{"formula": "Y3Rh2Ag", "sg": "P4/mmm", "xc": "rev-vdW-DF2", "unit-cell volume [Å³]": 126.0, "number of formula units Z": 1}
{"formula": "CsBe2InF8", "sg": "C2/m", "xc": "r2SCAN", "unit-cell volume (Z = 2) [Å³]": 389.0, "volume per atom [Å³]": 16.21}
{"formula": "Ca-Pd-Sn compound CaPd₆Sn", "sg": "P6₃/mmc", "xc": "r2SCAN", "unit-cell volume (Z = 2) [Å³]": 262.6}
{"formula": "La-Ag-Ni-Sn compound La₃Ag₂NiSn₃", "sg": "P-62m", "xc": "LDA", "unit-cell volume [Å³]": 209.3, "number of atoms in the cell": 9, "volume per atom [Å³]": 23.25}
{"formula": "Sr2CaUO6", "sg": "P21/c", "xc": "r2SCAN", "unit-cell volume (Z = 2) [Å³]": 305.0, "volume per atom [Å³]": 15.25}
{"formula": "MoHgInF₆ (molybdenum mercury indium fluoride)", "sg": "P312", "xc": "HSE06", "remark": "doubtful: two programs disagree under PBEsol", "unit-cell volume (Z = 1) [Å³]": 213.2}
{"formula": "Mn-Co compound MnCo₂", "sg": "Cmmm", "xc": "r2SCAN", "unit-cell volume (12 atoms) [Å³]": 139.7}
{"formula": "Ru-Pt compound RuPt", "sg": "Pm-3m", "xc": "mBEEF", "unit-cell volume [Å³]": 28.59, "number of atoms in the cell": 2, "volume per atom [Å³]": 14.29}
{"formula": "NaCl-type hafnium monoboride", "xc": "MACE-MPA-0 (machine-learned potential)", "unit-cell volume [Å³]": 114.6, "number of formula units Z": 4}
{"formula": "Nb-Co-Ir compound NbCo₂Ir", "sg": "P4/mmm", "xc": "r2SCAN", "unit-cell volume [Å³]": 52.16, "number of atoms in the cell": 4, "volume per atom [Å³]": 13.04}
{"formula": "BaSnSb2S6", "sg": "C2/c", "xc": "r2SCAN", "unit-cell volume [Å³]": 1236, "number of formula units Z": 4}
{"formula": "Ca₂AsP", "sg": "R3m", "xc": "r2SCAN+rVV10", "unit-cell volume (hexagonal axes) [Å³]": 606.0, "number of formula units Z": 6, "volume per atom [Å³]": 25.25}
{"formula": "Ti₂MnNiPd₂Al₂", "sg": "P-4m2", "xc": "r2SCAN", "unit-cell volume (Z = 1) [Å³]": 109.4}
{"formula": "Ti-Mn-Al compound Ti₂Mn₃Al", "sg": "P6₃/mmc", "xc": "PBEsol", "unit-cell volume (Z = 2) [Å³]": 153.8}
{"formula": "Hf₃Ta₃Si₄ (hafnium tantalum silicide)", "sg": "Amm2", "xc": "PBEsol", "unit-cell volume [Å³]": 330.1, "number of formula units Z": 2}
{"formula": "Sc-Ni-Zn-Al compound ScNiZnAl", "sg": "F-43m", "xc": "PBEsol", "unit-cell volume [Å³]": 230.7, "number of formula units Z": 4, "volume per atom [Å³]": 14.42}
{"formula": "Ni₂TiSi (nickel titanium silicide)", "sg": "Fm-3m", "xc": "r2SCAN", "unit-cell volume [Å³]": 189.3, "number of formula units Z": 4}
{"formula": "ordered ZrNBr₀.₂₅Cl₀.₂₅I₀.₅", "sg": "Fmm2", "xc": "PET-OMat-S+D3(BJ) (machine-learned potential)", "unit-cell volume (48 atoms) [Å³]": 1064, "volume per atom [Å³]": 22.17}
{"formula": "ZrTi₃N₂S₂", "sg": "P3m1", "xc": "revTPSS", "unit-cell volume [Å³]": 102.4, "number of formula units Z": 1}
{"formula": "BaPd2Ge", "sg": "R-3m", "xc": "r2SCAN", "unit-cell volume (hexagonal axes, 12 atoms) [Å³]": 282.0}
{"formula": "MnN2O6", "sg": "Pa-3", "xc": "SevenNet-l3i5 (machine-learned potential)", "unit-cell volume (Z = 4) [Å³]": 477.6}
{"formula": "CdGeN₂ (cadmium germanium nitride)", "sg": "R3m", "xc": "PBEsol", "unit-cell volume (hexagonal axes, 12 atoms) [Å³]": 162.0}
{"formula": "In-Be-Au compound InBe₄Au₃", "sg": "R3", "xc": "r2SCAN", "unit-cell volume (hexagonal axes) [Å³]": 325.8, "number of atoms in the cell": 24}
{"formula": "Rb₂AgVS₄ (rubidium silver vanadium sulfide)", "sg": "Fddd", "xc": "vdW-DF-cx", "unit-cell volume (Z = 8) [Å³]": 1748}